Task: estimate the r2SCAN+rVV10 result for amorphous C90B5N5 at 3.092 g/cm³ (remark: a learned potential made the glass).
Answer: amorphous limit of thermal conductivity (Cahill–Pohl) at 300 K 1.8 W m⁻¹ K⁻¹, Cahill–Pohl κ_min in the high-temperature limit 5.6 W m⁻¹ K⁻¹, longitudinal sound velocity 15.5 km s⁻¹ and v_T 9.73 km s⁻¹

Task: estimate the r2SCAN+rVV10 result for a-Ga0.52Si0.28W0.2O1.94 (remark: a learned potential made the glass; the cells have voids).
Answer: amorphous limit of thermal conductivity (Cahill–Pohl) at 300 K 0.72 W m⁻¹ K⁻¹, Cahill–Pohl κ_min in the high-temperature limit 0.77 W m⁻¹ K⁻¹, longitudinal sound velocity 3.88 km s⁻¹ and v_T 2.22 km s⁻¹

Q: What does r2SCAN+rVV10 give for a-Hf0.53La0.19Y0.19Si0.09O1.81 (remark: a learned potential made the glass)?
A: The amorphous limit of thermal conductivity (Cahill–Pohl) at 300 K is 0.87 W m⁻¹ K⁻¹, the Cahill–Pohl κ_min in the high-temperature limit is 0.96 W m⁻¹ K⁻¹, the longitudinal sound velocity is 4.78 km s⁻¹ and the v_T is 2.46 km s⁻¹.

Task: estimate the r2SCAN+rVV10 result for amorphous La40Ti32Ta28 oxide (remark: a learned potential made the glass).
Answer: amorphous limit of thermal conductivity (Cahill–Pohl) at 300 K 0.82 W m⁻¹ K⁻¹, Cahill–Pohl κ_min in the high-temperature limit 0.90 W m⁻¹ K⁻¹, longitudinal sound velocity 4.73 km s⁻¹ and v_T 2.34 km s⁻¹

Q: What does r2SCAN+rVV10 give for a-Sn0.43Ge0.29In0.28O1.86 (remark: a learned potential made the glass)?
A: The amorphous limit of thermal conductivity (Cahill–Pohl) at 300 K is 0.95 W m⁻¹ K⁻¹, the Cahill–Pohl κ_min in the high-temperature limit is 1.1 W m⁻¹ K⁻¹, the longitudinal sound velocity is 5.13 km s⁻¹ and the v_T is 2.64 km s⁻¹.

Task: estimate the r2SCAN+rVV10 result for a-Zn0.42Ga0.29Ge0.29O1.435 (remark: a learned potential made the glass).
Answer: amorphous limit of thermal conductivity (Cahill–Pohl) at 300 K 0.94 W m⁻¹ K⁻¹, Cahill–Pohl κ_min in the high-temperature limit 1.0 W m⁻¹ K⁻¹, longitudinal sound velocity 4.85 km s⁻¹ and v_T 2.55 km s⁻¹

Task: estimate the r2SCAN+rVV10 result for a-Ge5Se33Te62 (remark: a learned potential made the glass; its conductivities tend to be high).
Answer: amorphous limit of thermal conductivity (Cahill–Pohl) at 300 K 0.24 W m⁻¹ K⁻¹, Cahill–Pohl κ_min in the high-temperature limit 0.24 W m⁻¹ K⁻¹, longitudinal sound velocity 2.17 km s⁻¹ and v_T 1.16 km s⁻¹

Task: estimate the r2SCAN+rVV10 result for amorphous In56Sn24Zn20 oxide (remark: a learned potential made the glass).
Answer: amorphous limit of thermal conductivity (Cahill–Pohl) at 300 K 0.92 W m⁻¹ K⁻¹, Cahill–Pohl κ_min in the high-temperature limit 1.0 W m⁻¹ K⁻¹, longitudinal sound velocity 5.02 km s⁻¹ and v_T 2.56 km s⁻¹

Q: What does r2SCAN+rVV10 give for a-Al0.39Ta0.31Ti0.3O1.96 (remark: a learned potential made the glass)?
A: The amorphous limit of thermal conductivity (Cahill–Pohl) at 300 K is 1.1 W m⁻¹ K⁻¹, the Cahill–Pohl κ_min in the high-temperature limit is 1.2 W m⁻¹ K⁻¹, the longitudinal sound velocity is 5.55 km s⁻¹ and the v_T is 3.06 km s⁻¹.

Q: What does r2SCAN+rVV10 give for a-Si0.52Al0.2Na0.16B0.12O1.6 (remark: a learned potential made the glass)?
A: The amorphous limit of thermal conductivity (Cahill–Pohl) at 300 K is 0.96 W m⁻¹ K⁻¹, the Cahill–Pohl κ_min in the high-temperature limit is 1.1 W m⁻¹ K⁻¹, the longitudinal sound velocity is 5.24 km s⁻¹ and the v_T is 3.10 km s⁻¹.

Task: estimate the r2SCAN+rVV10 result for a-Si0.79Al0.21OxNy (N/(N+O) = 0.32) (remark: a learned potential made the glass).
Answer: amorphous limit of thermal conductivity (Cahill–Pohl) at 300 K 1.3 W m⁻¹ K⁻¹, Cahill–Pohl κ_min in the high-temperature limit 1.7 W m⁻¹ K⁻¹, longitudinal sound velocity 7.66 km s⁻¹ and v_T 4.36 km s⁻¹

Task: estimate the r2SCAN+rVV10 result for a-In0.66Sn0.23Zr0.11O1.67 (remark: a learned potential made the glass).
Answer: amorphous limit of thermal conductivity (Cahill–Pohl) at 300 K 0.92 W m⁻¹ K⁻¹, Cahill–Pohl κ_min in the high-temperature limit 1.0 W m⁻¹ K⁻¹, longitudinal sound velocity 5.04 km s⁻¹ and v_T 2.57 km s⁻¹

Q: What does r2SCAN+rVV10 give for a-Ge14S49Sb37 (remark: a learned potential made the glass; its conductivities tend to be high)?
A: The amorphous limit of thermal conductivity (Cahill–Pohl) at 300 K is 0.34 W m⁻¹ K⁻¹, the Cahill–Pohl κ_min in the high-temperature limit is 0.34 W m⁻¹ K⁻¹, the longitudinal sound velocity is 2.67 km s⁻¹ and the v_T is 1.49 km s⁻¹.

Q: What does r2SCAN+rVV10 give for a-Zn0.48Ge0.3Ga0.22O1.41 (remark: a learned potential made the glass)?
A: The amorphous limit of thermal conductivity (Cahill–Pohl) at 300 K is 0.93 W m⁻¹ K⁻¹, the Cahill–Pohl κ_min in the high-temperature limit is 1.0 W m⁻¹ K⁻¹, the longitudinal sound velocity is 4.88 km s⁻¹ and the v_T is 2.55 km s⁻¹.

Task: estimate the r2SCAN+rVV10 result for a-Sn0.71Ga0.15In0.14O1.855 (remark: a learned potential made the glass).
Answer: amorphous limit of thermal conductivity (Cahill–Pohl) at 300 K 0.98 W m⁻¹ K⁻¹, Cahill–Pohl κ_min in the high-temperature limit 1.1 W m⁻¹ K⁻¹, longitudinal sound velocity 5.31 km s⁻¹ and v_T 2.74 km s⁻¹

Q: What does r2SCAN+rVV10 give for amorphous Si78Al22 oxynitride with 21% N (remark: a learned potential made the glass)?
A: The amorphous limit of thermal conductivity (Cahill–Pohl) at 300 K is 1.3 W m⁻¹ K⁻¹, the Cahill–Pohl κ_min in the high-temperature limit is 1.6 W m⁻¹ K⁻¹, the longitudinal sound velocity is 7.26 km s⁻¹ and the v_T is 4.22 km s⁻¹.

Task: estimate the r2SCAN+rVV10 result for a-Se0.9As0.1 (remark: a learned potential made the glass; its conductivities tend to be high).
Answer: amorphous limit of thermal conductivity (Cahill–Pohl) at 300 K 0.23 W m⁻¹ K⁻¹, Cahill–Pohl κ_min in the high-temperature limit 0.23 W m⁻¹ K⁻¹, longitudinal sound velocity 1.97 km s⁻¹ and v_T 1.07 km s⁻¹

Task: estimate the r2SCAN+rVV10 result for a-Si0.4Ge0.28W0.24Ti0.08O2.24 (remark: a learned potential made the glass).
Answer: amorphous limit of thermal conductivity (Cahill–Pohl) at 300 K 0.68 W m⁻¹ K⁻¹, Cahill–Pohl κ_min in the high-temperature limit 0.72 W m⁻¹ K⁻¹, longitudinal sound velocity 3.78 km s⁻¹ and v_T 2.24 km s⁻¹

Q: What does r2SCAN+rVV10 give for a-B0.37N0.31C0.27H0.05 (ρ = 2.925 g/cm³) (remark: a learned potential made the glass; the glass is under strong stress)?
A: The amorphous limit of thermal conductivity (Cahill–Pohl) at 300 K is 1.9 W m⁻¹ K⁻¹, the Cahill–Pohl κ_min in the high-temperature limit is 4.6 W m⁻¹ K⁻¹, the longitudinal sound velocity is 13.4 km s⁻¹ and the v_T is 7.97 km s⁻¹.

Task: estimate the r2SCAN+rVV10 result for a-In15Se77Te8 (remark: a learned potential made the glass; its conductivities tend to be high).
Answer: amorphous limit of thermal conductivity (Cahill–Pohl) at 300 K 0.27 W m⁻¹ K⁻¹, Cahill–Pohl κ_min in the high-temperature limit 0.27 W m⁻¹ K⁻¹, longitudinal sound velocity 2.27 km s⁻¹ and v_T 1.21 km s⁻¹

Q: What does r2SCAN+rVV10 give for amorphous BaTiO3 (remark: a learned potential made the glass)?
A: The amorphous limit of thermal conductivity (Cahill–Pohl) at 300 K is 0.67 W m⁻¹ K⁻¹, the Cahill–Pohl κ_min in the high-temperature limit is 0.72 W m⁻¹ K⁻¹, the longitudinal sound velocity is 4.25 km s⁻¹ and the v_T is 2.10 km s⁻¹.

Task: estimate the r2SCAN+rVV10 result for a-Nb0.61Ti0.39O2.305 (remark: a learned potential made the glass).
Answer: amorphous limit of thermal conductivity (Cahill–Pohl) at 300 K 0.94 W m⁻¹ K⁻¹, Cahill–Pohl κ_min in the high-temperature limit 1.1 W m⁻¹ K⁻¹, longitudinal sound velocity 5.04 km s⁻¹ and v_T 2.76 km s⁻¹

Task: estimate the r2SCAN+rVV10 result for amorphous Ge30P10Te43Se17 (remark: a learned potential made the glass; its conductivities tend to be high).
Answer: amorphous limit of thermal conductivity (Cahill–Pohl) at 300 K 0.28 W m⁻¹ K⁻¹, Cahill–Pohl κ_min in the high-temperature limit 0.29 W m⁻¹ K⁻¹, longitudinal sound velocity 2.43 km s⁻¹ and v_T 1.35 km s⁻¹

Task: estimate the r2SCAN+rVV10 result for a-Ge5S81Te14 (remark: a learned potential made the glass; its conductivities tend to be high).
Answer: amorphous limit of thermal conductivity (Cahill–Pohl) at 300 K 0.28 W m⁻¹ K⁻¹, Cahill–Pohl κ_min in the high-temperature limit 0.29 W m⁻¹ K⁻¹, longitudinal sound velocity 2.35 km s⁻¹ and v_T 1.20 km s⁻¹